rhombohedral CoMn3Si4 (space group R3, no. 146) by vdW-DF-cx => net magnetic moment 1.42 μB per formula unit
hexagonal Rh3LuB2 (space group P6/mmm, no. 191) by PBEsol => net magnetic moment 0.00 μB per formula unit
orthorhombic AgNi3 (space group Pmm2, no. 25) by LDA (remark: another spin order may be lower) => net magnetic moment 1.47 μB per formula unit
cubic Fe13Ge3 (space group Pm-3m, no. 221) by r2SCAN => net magnetic moment 33.37 μB per formula unit
tetragonal Al2CoPtRu2 (space group P4mm, no. 99) by PBEsol (remark: another spin order may be lower) => net magnetic moment 2.27 μB per formula unit
Fe2Ni (space group C2/m) by r2SCAN => net magnetic moment 6.41 μB per formula unit
monoclinic Cd2Zn2S4HBr (space group P2_1/m, no. 11) by r2SCAN+rVV10 => net magnetic moment 0.00 μB per formula unit
cubic SnHg12 (space group Im-3, no. 204) by r2SCAN+rVV10 => net magnetic moment 0.00 μB per formula unit
rhombohedral Sc4C2PI (space group R3m, no. 160) by r2SCAN+rVV10 => net magnetic moment 0.00 μB per formula unit
rhombohedral K2As (space group R-3m, no. 166) by HSE06 => net magnetic moment 0.00 μB per formula unit
Sr3Ti2VN6 (space group P21/m) by PBEsol => net magnetic moment 0.00 μB per formula unit
triclinic C5H5NBrCl (space group P-1, no. 2) by r2SCAN+D4 => net magnetic moment 0.00 μB per formula unit
cubic GaMo4S8 (space group F-43m, no. 216) by PBEsol => net magnetic moment 0.58 μB per formula unit
A15 SnNb3 (space group Pm-3n, no. 223) by PBE => net magnetic moment 0.00 μB per formula unit
cubic InScRb2F6 (space group Fm-3m, no. 225) by r2SCAN => net magnetic moment 0.00 μB per formula unit
Rh7Ag2In8 (space group I4/mmm) by r2SCAN => net magnetic moment 0.00 μB per formula unit
cubic GaZrAu2 (space group Fm-3m, no. 225) by r2SCAN => net magnetic moment 0.00 μB per formula unit
LuTa7O19 (space group P-6c2) by r2SCANh => net magnetic moment 0.00 μB per formula unit
TiSnF8 (space group P-1) by r2SCAN+rVV10 => net magnetic moment 0.00 μB per formula unit
CrReCo2P2 (space group Pmn21) by LDA (remark: another spin order may be lower) => net magnetic moment 2.08 μB per formula unit
tetragonal GaAg6Mg3 (space group P4mm, no. 99) by r2SCAN => net magnetic moment 0.00 μB per formula unit
Ni2InGe (space group P21/m) by r2SCAN => net magnetic moment 0.00 μB per formula unit
trigonal BiAgTeI2 (space group P3m1, no. 156) by r2SCAN+D4 => net magnetic moment 0.00 μB per formula unit
ZrCo4Au (space group F-43m) by r2SCAN => net magnetic moment 6.17 μB per formula unit
hexagonal Pt6CaC3 (space group P-6m2, no. 187) by r2SCAN => net magnetic moment 0.00 μB per formula unit
orthorhombic Al6Cu4ScSi2H (space group Imm2, no. 44) by r2SCAN => net magnetic moment 0.00 μB per formula unit
orthorhombic Cr2B3 (space group Cmcm, no. 63) by r2SCAN => net magnetic moment 0.00 μB per formula unit
Rb4RuO4 (space group C2/m) by r2SCAN (remark: other calculations of this phase find no net moment) => net magnetic moment 2.00 μB per formula unit
orthorhombic Zn6NbTi5 (space group Immm, no. 71) by r2SCAN => net magnetic moment 0.00 μB per formula unit
hexagonal AgScGe (space group P-62m, no. 189) by r2SCAN => net magnetic moment 0.00 μB per formula unit
CrTiTaC3 (space group Imm2) by PBEsol (remark: doubtful: it relaxed to a cell whose proportions differ from the given one's by over 8%; another spin order may be lower) => net magnetic moment 1.44 μB per formula unit
TiP3N6 (space group P21/c) by r2SCAN+rVV10 (remark: the magnetic order is undecided) => net magnetic moment 1.0 μB per formula unit